Calculated properties

Ba3Sc2O6 (I4/mmm) by HSE => cell volume V 366.7 Å³, number of formula units Z 2
Cd₂MnO₃ (P6₃mc, no. 186) by HISS (remark: not the ground state) => unit cell volume 182.0 Å³, number of formula units Z 2